We ran r2SCAN meta-GGA on Cu3N [Pm-3m] and found that its constant-volume heat capacity at 50 K is 30.0 J/(mol K), its constant-volume heat capacity at 100 K is 54.0 J/(mol K), its constant-volume heat capacity at 200 K is 73.2 J/(mol K), its constant-volume heat capacity at 298 K is 83.6 J/(mol K), its constant-volume heat capacity at 600 K is 94.4 J/(mol K) and its constant-volume heat capacity at 1000 K is 97.6 J/(mol K). In the lab, it shows a heat capacity of 21.68 cal/(mol K) (273 to 373 K, mean over the temperature range).
We ran r2SCAN+U on Mn₂Te₃O₈ [C2/c, No. 15] and found that its constant-volume heat capacity at 50 K is 57 J/(mol K), its constant-volume heat capacity at 100 K is 126 J/(mol K), its constant-volume heat capacity at 200 K is 212 J/(mol K), its constant-volume heat capacity at 298 K is 256 J/(mol K), its constant-volume heat capacity at 600 K is 303 J/(mol K) and its constant-volume heat capacity at 1000 K is 316 J/(mol K).
We ran r2SCAN+rVV10 on Cs₂N₃Br [P4/mbm, No. 127] and found that its constant-volume heat capacity at 50 K is 70.8 J/(mol K), its constant-volume heat capacity at 100 K is 99.6 J/(mol K), its constant-volume heat capacity at 200 K is 114.6 J/(mol K), its constant-volume heat capacity at 298 K is 122.4 J/(mol K), its constant-volume heat capacity at 600 K is 134.4 J/(mol K) and its constant-volume heat capacity at 1000 K is 141.6 J/(mol K).
When LaRbSe₂ [R3̄m, No. 166] is calculated with r2SCAN+rVV10, the constant-volume heat capacity at 50 K is 50.0 J/(mol K), the constant-volume heat capacity at 100 K is 81.2 J/(mol K), the constant-volume heat capacity at 200 K is 94.4 J/(mol K), the constant-volume heat capacity at 298 K is 97.2 J/(mol K), the constant-volume heat capacity at 600 K is 99.2 J/(mol K) and the constant-volume heat capacity at 1000 K is 99.6 J/(mol K).
When Zr2Pd2GaBi [I-42d] is calculated with r2SCAN meta-GGA, the constant-volume heat capacity at 50 K is 47.4 J/(mol K), the constant-volume heat capacity at 100 K is 103.8 J/(mol K), the constant-volume heat capacity at 200 K is 135.6 J/(mol K), the constant-volume heat capacity at 298 K is 142.8 J/(mol K), the constant-volume heat capacity at 600 K is 148.2 J/(mol K) and the constant-volume heat capacity at 1000 K is 148.8 J/(mol K).
We ran r2SCAN meta-GGA on ordered Cd₀.₅Zn₀.₅GeP₂ [I4̄, No. 82] and found that its constant-volume heat capacity at 50 K is 22.8 J/(mol K), its constant-volume heat capacity at 100 K is 47.6 J/(mol K), its constant-volume heat capacity at 200 K is 77.2 J/(mol K), its constant-volume heat capacity at 298 K is 88.0 J/(mol K), its constant-volume heat capacity at 600 K is 96.8 J/(mol K) and its constant-volume heat capacity at 1000 K is 98.8 J/(mol K).
When Pd₃Cs₂S₄ [Fmmm, No. 69] is calculated with r2SCAN+rVV10, the constant-volume heat capacity at 50 K is 79.2 J/(mol K), the constant-volume heat capacity at 100 K is 136.8 J/(mol K), the constant-volume heat capacity at 200 K is 190.8 J/(mol K), the constant-volume heat capacity at 298 K is 207.9 J/(mol K), the constant-volume heat capacity at 600 K is 219.6 J/(mol K) and the constant-volume heat capacity at 1000 K is 223.2 J/(mol K).
When SnCrAuSe₃ [Cmcm, No. 63] is calculated with r2SCAN meta-GGA, the constant-volume heat capacity at 50 K is 61.8 J/(mol K), the constant-volume heat capacity at 100 K is 108.6 J/(mol K), the constant-volume heat capacity at 200 K is 136.8 J/(mol K), the constant-volume heat capacity at 298 K is 143.4 J/(mol K), the constant-volume heat capacity at 600 K is 148.2 J/(mol K) and the constant-volume heat capacity at 1000 K is 148.8 J/(mol K).